Computed values

Task: estimate the r2SCAN result for Ni4Y3Ge4 (Immm, No. 71).
Answer: E above hull 8 meV per atom, cohesive energy 5.00 eV per atom, DOS at EF 0.62 per eV per atom, γ_band 15.9 mJ/(mol K²) and mass density 6.89 g/cm3

Q: What does r2SCAN give for Au4Ba2GeSi3 (P-4m2, No. 115)?
A: The E above hull is 60 meV per atom, the cohesive energy is 4.05 eV per atom, the DOS at EF is 0.42 per eV per atom, the γ_band is 10.0 mJ/(mol K²), the mass density is 9.35 g/cm3 and the DFT+SOC formation energy is -0.506 eV per atom.

In experiments on unstrained Mo2B (I4/mcm), the Sommerfeld coefficient is 8.52 mJ/(mol K²).
Q: What does PBEsol+DMFT give for tetragonal Mo2B (-0.5% axial strain in the [001] direction)?
A: The electronic specific-heat coefficient γ is 5.610 mJ/(mol K²).

Q: What does r2SCAN+U give for TaCrMn2O6 (R3, No. 146)?
A: The CV,m at 50 K is 26 J/(mol K), the CV,m at 100 K is 78 J/(mol K), the CV,m at 200 K is 154 J/(mol K), the CV,m at 298 K is 193 J/(mol K), the CV,m at 600 K is 232 J/(mol K) and the CV,m at 1000 K is 243 J/(mol K).

Task: estimate the r2SCAN+rVV10 result for Zn3SnSb3 (R-3).
Answer: E above hull 98 meV per atom, cohesive energy 2.38 eV per atom, DOS at EF 0.29 per eV per atom, γ_band 4.76 mJ/(mol K²), mass density 6.34 g/cm3 and DFT+SOC formation energy 0.034 eV per atom

Q: What does r2SCAN give for Zn4Au2Zr3 (C2/m, No. 12)?
A: The E above hull is 29 meV per atom, the cohesive energy is 3.76 eV per atom, the DOS at EF is 0.57 per eV per atom, the γ_band is 12.15 mJ/(mol K²), the mass density is 9.86 g/cm3 and the DFT+SOC formation energy is -0.475 eV per atom.

Q: What does r2SCAN give for MgMnPt6 (P4/mmm)?
A: The E above hull is 0.0 meV per atom, the cohesive energy is 5.45 eV per atom, the DOS at EF is 0.76 per eV per atom, the γ_band is 14.40 mJ/(mol K²), the mass density is 17.25 g/cm3 and the DFT+SOC formation energy is -0.545 eV per atom.

Q: What does r2SCAN, harmonic give for Co6Ta6Si (R-3m, No. 166)?
A: The first phonon band gap edge ratio from r2SCAN (upper/lower, 1 when there is no gap) is 1.03, the zero-point energy (ZPE) calculated with r2SCAN is 34.5 meV per atom and the DFT (r2SCAN) vibrational entropy at T = 298 K is 406 J/(mol K).

Q: What does r2SCAN, harmonic, at constant volume give for CsYSc4Zr2N8 (R-3m)?
A: The harmonic heat capacity CV at 298 K (r2SCAN) is 314 J/(mol K).

Q: What does r2SCAN give for RhNiV2 (P4/mmm, No. 123)?
A: The E above hull is 36 meV per atom, the cohesive energy is 5.17 eV per atom, the DOS at EF is 0.90 per eV per atom, the γ_band is 8.52 mJ/(mol K²) and the mass density is 8.75 g/cm3.

Task: estimate the r2SCAN result for CuPt3Sr3 (C2/m, No. 12).
Answer: E above hull 45 meV per atom, cohesive energy 4.49 eV per atom, DOS at EF 0.27 per eV per atom, γ_band 4.41 mJ/(mol K²), mass density 8.72 g/cm3 and DFT+SOC formation energy -0.682 eV per atom

Q: What does r2SCAN give for monoclinic fergusonite-type NbHoO4?
A: The 50 K vibrational entropy is 7.2 J/(mol K), the 100 K vibrational entropy is 29.4 J/(mol K), the 200 K vibrational entropy is 77.4 J/(mol K), the 298 K vibrational entropy is 118.2 J/(mol K), the 600 K vibrational entropy is 207.6 J/(mol K) and the 1000 K vibrational entropy is 280.2 J/(mol K).

Task: estimate the PBEsol+DMFT result for Ag2Co4NbTi (P-4m2, No. 115).
Answer: electronic specific-heat coefficient γ 26.296 mJ/(mol K²)

Q: What does r2SCAN give for Al12FeMn (Amm2, No. 38)?
A: The E above hull is 8 meV per atom, the cohesive energy is 3.77 eV per atom, the DOS at EF is 0.24 per eV per atom, the γ_band is 8.0 mJ/(mol K²) and the mass density is 3.47 g/cm3.

Q: What does r2SCAN, quasi-harmonic to first order, at constant pressure, with the electrons' part, if any give for Al3HgNi2 (R-3m, No. 166)?
A: The r2SCAN-calculated heat capacity Cp at 300 K is 138.6 J/(mol K).

Q: What does r2SCAN+rVV10 give for Cu4Ba3Sb4 (C2/m, No. 12)?
A: The E above hull is 26 meV per atom, the cohesive energy is 3.81 eV per atom, the DOS at EF is 0.16 per eV per atom, the γ_band is 4.3 mJ/(mol K²), the mass density is 6.62 g/cm3 and the DFT+SOC formation energy is -0.684 eV per atom.